{"formula": "Bi₃Er₅", "sg": "#62", "xc": "r2SCAN+rVV10", "remark": "4f levels left out", "energy above hull [meV/atom]": 0.0, "states at Fermi level [per eV per atom]": 0.63, "unenhanced Sommerfeld coefficient [mJ/(mol K²)]": 11.92, "density [g/cm³]": 10.89, "formation energy with spin-orbit coupling [eV/atom]": -0.806}
{"formula": "Th6Sb3AsP2", "sg": "C2/m", "xc": "r2SCAN+rVV10", "energy above hull [meV/atom]": 0.0, "cohesive energy [eV/atom]": 6.12, "states at Fermi level [per eV per atom]": 0.39, "unenhanced Sommerfeld coefficient [mJ/(mol K²)]": 10.9, "density [g/cm³]": 9.13, "formation energy with spin-orbit coupling [eV/atom]": -1.401}
{"formula": "Zn₃Pd₂Ni₂", "sg": "#166", "xc": "r²SCAN", "energy above hull [meV/atom]": 103, "cohesive energy [eV/atom]": 3.44, "states at Fermi level [per eV per atom]": 0.49, "unenhanced Sommerfeld coefficient [mJ/(mol K²)]": 8.12, "density [g/cm³]": 9.74}
{"formula": "Mn2Si", "sg": "Pnma", "xc": "r²SCAN", "energy above hull [meV/atom]": 78, "cohesive energy [eV/atom]": 3.98, "states at Fermi level [per eV per atom]": 0.44, "unenhanced Sommerfeld coefficient [mJ/(mol K²)]": 3.12, "density [g/cm³]": 6.17, "measured": "Mn2Si (phase not stated): density = 6.2 g/cm³ (288 K)"}
{"formula": "Ca2Mg3Pd", "sg": "R-3m", "xc": "r²SCAN", "energy above hull [meV/atom]": 81, "cohesive energy [eV/atom]": 2.52, "states at Fermi level [per eV per atom]": 0.58, "unenhanced Sommerfeld coefficient [mJ/(mol K²)]": 8.16, "density [g/cm³]": 2.92}
{"formula": "Sn₅Mg₄", "sg": "#139", "xc": "r²SCAN", "energy above hull [meV/atom]": 180, "cohesive energy [eV/atom]": 2.57, "states at Fermi level [per eV per atom]": 0.45, "unenhanced Sommerfeld coefficient [mJ/(mol K²)]": 9.54, "density [g/cm³]": 5.27, "formation energy with spin-orbit coupling [eV/atom]": 0.008}
{"formula": "Co₂Hf₃Sc₂", "sg": "#12", "xc": "r²SCAN", "energy above hull [meV/atom]": 71, "cohesive energy [eV/atom]": 5.39, "states at Fermi level [per eV per atom]": 0.65, "unenhanced Sommerfeld coefficient [mJ/(mol K²)]": 10.71, "density [g/cm³]": 9.15, "formation energy with spin-orbit coupling [eV/atom]": -0.172}
{"formula": "Ga₃Hf₅S", "sg": "#193", "xc": "r²SCAN", "energy above hull [meV/atom]": 0.0, "cohesive energy [eV/atom]": 5.64, "states at Fermi level [per eV per atom]": 0.53, "unenhanced Sommerfeld coefficient [mJ/(mol K²)]": 11.16, "density [g/cm³]": 11.36, "formation energy with spin-orbit coupling [eV/atom]": -0.828}
{"formula": "Ga₂Ni₂Mn", "sg": "#164", "xc": "r²SCAN", "energy above hull [meV/atom]": 72, "cohesive energy [eV/atom]": 3.96, "states at Fermi level [per eV per atom]": 0.40, "unenhanced Sommerfeld coefficient [mJ/(mol K²)]": 4.65, "density [g/cm³]": 7.54}
{"formula": "Ni₄TiZrHfAs₄", "sg": "#6", "xc": "r²SCAN", "energy above hull [meV/atom]": 34, "cohesive energy [eV/atom]": 5.04, "states at Fermi level [per eV per atom]": 0.20, "unenhanced Sommerfeld coefficient [mJ/(mol K²)]": 5.2, "density [g/cm³]": 8.29, "formation energy with spin-orbit coupling [eV/atom]": -0.785}
{"formula": "Zn₃Ag₉Ba", "sg": "#12", "xc": "r²SCAN", "energy above hull [meV/atom]": 17, "cohesive energy [eV/atom]": 2.58, "states at Fermi level [per eV per atom]": 0.34, "unenhanced Sommerfeld coefficient [mJ/(mol K²)]": 10.5, "density [g/cm³]": 8.87}
{"formula": "ZnSr₃Ba", "sg": "#221", "xc": "r²SCAN", "energy above hull [meV/atom]": 45, "cohesive energy [eV/atom]": 1.82, "states at Fermi level [per eV per atom]": 0.56, "unenhanced Sommerfeld coefficient [mJ/(mol K²)]": 6.65, "density [g/cm³]": 3.00}